DFT results

orthorhombic InBr [Cmcm] / PET-OMAD-S+D3(BJ) (machine-learned potential) (remark: without LO-TO splitting) / highest phonon wavenumber at q = 0 (without LO–TO splitting) 112 cm-1
tetragonal CuNiSb [P4/nmm], on the lattice of RhNiSb / r2SCAN+rVV10 / density of states within about 0.2 eV of the Fermi energy 0.634 states/eV per atom